Within LDA, HfSn2GeO8 (Cmm2) is found to have a harmonic average of the effective mass of holes over crystal directions of 1.539 m0.

Within PBEsol, Cu2SiSe3 (Cc) (+0.75% biaxial strain in the (010) plane) (remark: doubtful: the gap is so narrow that the bands may be inverted) is found to have a harmonic average of the effective mass of holes over crystal directions of 0.290 m0.

BeAuVO4 (I-4) was studied in LDA+U (remark: doubtful), where its harmonic average of the effective mass of holes over crystal directions equals 2.247 m0.

Within TASK, Cs2AgBiBr6 double perovskite is found to have a harmonic average of the effective mass of holes over crystal directions of 0.395 m0.

BaPb3Mg2F12 (Amm2) was studied in r2SCAN, where its harmonic average of the effective mass of holes over crystal directions equals 1.841 m0.

CAsO3 (R-3m) was studied in rVV10, where its harmonic average of the effective mass of holes over crystal directions equals 0.737 m0.

CdHgZn2Se4 (I-4) was studied in r2SCAN, where its harmonic average of the effective mass of holes over crystal directions equals 0.229 m0, its highest Gamma-point phonon wavenumber of the calculated cell equals 214.5 1/cm and its enthalpy of mixing ΔH_mix from the I-42d end members CdZnSe2 and HgZnSe2 equals 0.310 meV/atom.

Within AM05, RbZn2I5 (C2) is found to have a harmonic average of the effective mass of holes over crystal directions of 1.139 m0.

Within HISS, C6Al2Cl10N2S4 (P-1) (at a pressure of 4.5 GPa) (remark: doubtful) is found to have a harmonic average of the effective mass of holes over crystal directions of 5.384 m0.

Within PBEsol, CaLaAgSe3 (P2_1/m) is found to have a harmonic average of the effective mass of holes over crystal directions of 0.550 m0, a Hill-averaged shear modulus G_H of 27.98 GPa, a Hill Young's modulus E_H of 70.77 GPa, a ν_VRH of 0.265 and a speed of sound (longitudinal, polycrystalline) of 3.893 km/s.

Within PBEsol, K2NaLaF6 (I4/m) (remark: doubtful) is found to have a harmonic average of the effective mass of holes over crystal directions of 3.905 m0.

Al2SeSCl2 (Pm) (+2.4% uniaxial strain along [010]) was studied in rev-vdW-DF2, where its harmonic average of the effective mass of holes over crystal directions equals 1.396 m0 and its median optical excitation energy equals 7.069 eV.

Within optPBE-vdW, C13H9BrN2O2Se (P21/c) (remark: doubtful) is found to have a harmonic average of the effective mass of holes over crystal directions of 6.001 m0.

Within TASK, KRb2InF4 (Pm) is found to have a harmonic average of the effective mass of holes over crystal directions of 1.205 m0.

Lu2Cu2SrPbS6 (Amm2) was studied in MS-PBEl (remark: doubtful), where its harmonic average of the effective mass of holes over crystal directions equals 1.213 m0.

Li2GaBO4 (I-4) was studied in SCAN+rVV10 (remark: doubtful), where its harmonic average of the effective mass of holes over crystal directions equals 2.500 m0.

Within WC, La2Sn2O7 pyrochlore (uniaxial strain ∥ [001]: -1%) is found to have a harmonic average of the effective mass of holes over crystal directions of 1.047 m0.

Within r2SCAN, Ga2AlB2P5 (R3m) is found to have a harmonic average of the effective mass of holes over crystal directions of 0.312 m0.

Ag2ZnSiSSe3 (Cm) was studied in LDA (remark: doubtful), where its harmonic average of the effective mass of holes over crystal directions equals 0.701 m0.

Fr2AsOF5 (I4mm) (at a pressure of 1.5 GPa) was studied in HSE06 (remark: doubtful), where its harmonic average of the effective mass of holes over crystal directions equals 2.249 m0.

Within HSE06+D3, rhombohedral S (R-3) (remark: doubtful) is found to have a harmonic average of the effective mass of holes over crystal directions of 2.575 m0.

K3BAsP (Cc) was studied in BEEF-vdW, where its harmonic average of the effective mass of holes over crystal directions equals 1.142 m0 and its enthalpy of mixing ΔH_mix from the C2/c end members K3BP2 and K3BAs2 equals 0.112 meV/atom.

Ba2SH2 (I4/mmm) was studied in TASK (remark: doubtful), where its harmonic average of the effective mass of holes over crystal directions equals 2.216 m0.

Within mTASK, PbAg2GeO4 (I222) (at a pressure of 4 GPa) is found to have a harmonic average of the effective mass of holes over crystal directions of 0.898 m0.

Within PBEsol, ScCu2AlO4 (P-3m1) (remark: doubtful) is found to have a harmonic average of the effective mass of holes over crystal directions of 1.077 m0.

Within r2SCAN, Na2BaS2 (P-3m1) is found to have a harmonic average of the effective mass of holes over crystal directions of 1.076 m0.

Na2Cd2SSe2 (C2/m) was studied in PBEsol, where its harmonic average of the effective mass of holes over crystal directions equals 0.461 m0, its Hill-averaged shear modulus G_H equals 11.62 GPa, its Hill Young's modulus E_H equals 30.28 GPa, its ν_VRH equals 0.303 and its speed of sound (longitudinal, polycrystalline) equals 3.140 km/s.

In2Ga2Al3P7 (R3m) was studied in TASK, where its harmonic average of the effective mass of holes over crystal directions equals 0.372 m0 and its median optical excitation energy equals 5.700 eV.

Mg2HgZnSe4 (Pmm2) was studied in r2SCAN+D3(BJ) (remark: doubtful), where its harmonic average of the effective mass of holes over crystal directions equals 0.426 m0.

In2AlGa3N6 (Pm) was studied in PBEsol, where its harmonic average of the effective mass of holes over crystal directions equals 0.876 m0 and its enthalpy of mixing ΔH_mix from the Pmn21 end members InGa2N3 and InAl2N3 equals -2.787 meV/atom.

Ca2AuP (Fm-3m) was studied in vdW-DF3-opt2, where its harmonic average of the effective mass of holes over crystal directions equals 0.091 m0, its Hill-averaged shear modulus G_H equals 34.37 GPa, its Hill Young's modulus E_H equals 86.56 GPa, its elastic stiffness coefficient c11 equals 132.6 GPa and its elastic stiffness coefficient c12 equals 23.60 GPa.

Within GLLB-SC, Mg2CuScSe4 (I-4) (at a pressure of 6 GPa) is found to have a harmonic average of the effective mass of holes over crystal directions of 1.719 m0.